Computed values

formula	space group	case	functional	remark	result
MnCs2I5	#123	-	r2SCAN+U+rVV10	-	partial DOS of Mn 3d states at EF per eV and Mn atom 0.19; partial DOS of I 5p states at EF per eV and I atom 0.49
Mg3Cs4H10	#64	substitutional scandium impurity at the magnesium site, site (0, 0.12, 0.84), multiplicity 8, Wyckoff letter f	r2SCAN with HSE06 band edges	further charges may be stable	ZPL energy for hole capture by the 0 charge state 2.93 eV; relaxation energy for hole capture in charge state 0 0.64 eV; average vibrational quantum for hole capture by a center of charge 0 129 meV; classical activation barrier to radiationless hole capture at a centre of charge 0 2.07 eV; PL peak position for radiative hole capture by the 0 charge state 2.30 eV; photoluminescence linewidth at room temperature for recombination of a valence-band hole with the defect in charge state 0 0.68 eV
ReF6	#62	-	hybrid DFT (HSE06)	-	max. abs. magnetic moment per Re atom (within atomic spheres) 0.44 μB
TiPt2Si	#63	-	DFT (r2SCAN)	-	N(EF) 0.51 per eV per atom